First-principles data

## CeMgAl4C4 (P-3m1)
r2SCAN meta-GGA results
formation energy: -0.3 eV/atom

## Cd1 Co2 Ge1 (Fm-3m)
SCAN results
density of states within about 0.2 eV of the Fermi level: 0.646 states/eV per atom
mean Fermi velocity: 4.783 10⁵ m/s
spin polarisation near the Fermi level: -35.89 %
largest spin moment on one atom: 1.060 μB

## C2 Hf1 Ti1 (P4/mmm)
DFT (PBE) results
volume: 12 Å³/atom

## Cu4 Fe1 S5 (P2)
DFT (PBE) results
density: 4.40 g/cm³
energy above competing phases: 25 meV/atom
cohesive energy: 3.70 eV/atom
states at Fermi level: 0.66 per eV per atom

## AlB2-type YB$_2$
DFT-LDA results
lowest optical phonon at the zone centre (negative if imaginary): 361.9 cm⁻¹

## Ba1 Co1 Mn1 O1 S2 (P2$_1$/m), transition: Néel
r2SCAN fit to orders results
Curie-Weiss temperature by the fit to orders: -1220 K
magnon bandwidth by the fit to orders: 97 meV
magnon speed by the fit to orders: 34.6 km/s

## Ga1 In1 Se2 (P6$_3$mc), sheet, thickness of 3 layers
PBE+D3(BJ) results
cleavage energy: 0.3 J/m2

## C2 Hf1 Nb1 (P4/mmm), 1/1 superlattice
DFT (PBEsol) results
density: 10.60 g/cm³
mean distance to the nearest neighbour: 2.254 Å
lattice constant a: 3.204 Å
lattice constant c: 4.508 Å
mean distance from Hf to its 6 nearest neighbours: 2.261 Å
mean distance from Nb to its 6 nearest neighbours: 2.261 Å

## MnSe2 (Pnnm)
r2SCAN+rVV10 results
largest atomic moment: 4.27 μB
magnetisation: 0.00 T
size of the spin polarisation at Fermi level: 0.0 %
lead of parallel spins over the best other order: -40 meV per magnetic atom
measured: MnSe2 (P-3m1): saturation moment per atom = 1.3 μB (monolayer, film, approximate, MBE-grown on GaSe-seeded GaAs); MnSe2 (pyrite, Pa-3): ordered moment = 5 μB (for Mn)

## Al1 In2 N1 Sb2(100) slab (I-4m2), slab thickness = 4.1 Å
r2SCAN meta-GGA results
remark: doubtful: it includes the strain energy of another functional's geometry
surface energy: 0.4 J/m2

## AlZr3S6 (P321)
r2SCAN+rVV10 results
density: 3.91 g/cm³
energy above competing phases: 170 meV/atom
cohesive energy: 5.58 eV/atom
states at Fermi level: 0.11 per eV per atom

## Ru3 Ta2 V1 (C2/m)
DFT (PBE) results
density: 12.94 g/cm³
cohesive energy: 7.29 eV/atom
states at Fermi level: 0.61 per eV per atom

## Cu2 Pd3 Pt3 Zn4 (P4/mmm)
r2SCAN meta-GGA results
shear modulus: 48 GPa
Young's modulus: 131 GPa

## HfTaC2 (R-3m), Zr substituting for Hf, 1 in 7
DFT (PBE) results
density of states within about 0.4 eV of the Fermi level: 0.264 states/eV per atom

## scheelite LuNbO4 (I41/a)
r2SCAN meta-GGA results
net magnetic moment: 0.0 μB/atom

## scheelite SrWO4 (I41/a)
DFT (PBEsol) results
shear modulus (Hill average): 31.87 GPa
Young's modulus (Hill average): 83.27 GPa
elastic constant C11: 120.0 GPa
elastic constant C12: 64.57 GPa
elastic constant C13: 44.26 GPa
elastic constant C33: 104.7 GPa

## CuMnF4 (C2/m)
r2SCAN+U results
density: 4.67 g/cm³

## NbWAlC (P63mc)
r2SCAN meta-GGA results
resistivity from phonons at 300 K (in the basal plane): 14.40 μΩ cm
resistivity from phonons at 300 K (along c): 46.41 μΩ cm
electron-phonon coupling constant λ: 0.414
electrons' mean free path at 300 K: 7.163 nm

## C5 Hf1 Ta4 (I4/mmm)
time-dependent LDA results
main peak of electron energy loss by TDDFT: 25.8 eV

## RbMo2SbO8 (P2/c)
r2SCAN meta-GGA results
density: 4.39 g/cm³
energy above competing phases: 30 meV/atom
cohesive energy: 5.11 eV/atom

## As6 Mg4 Rh7 (Im-3m)
PBEsol, quasi-harmonic to first order results
mean linear thermal expansion at 300 K by PBEsol: 10.8 10⁻⁶/K
mean linear thermal expansion from 300 to 1000 K by PBEsol: 11.5 10⁻⁶/K
mean Grüneisen parameter at 300 K by PBEsol: 1.91
thermal pressure coefficient at 300 K by PBEsol: 4.85 MPa/K

## AgBe3AlS5 (P31m)
r2SCAN meta-GGA results
formation energy: -1.1 eV/atom

## Al1 Ga2 Sb3 (P3m1)
r2SCAN meta-GGA results
hole mass (harmonic mean over directions): 0.101 m_e

## Br3 Cr1 K1 (Pnma)
r2SCAN meta-GGA results
density: 3.82 g/cm³
energy above competing phases: 9 meV/atom
cohesive energy: 3.06 eV/atom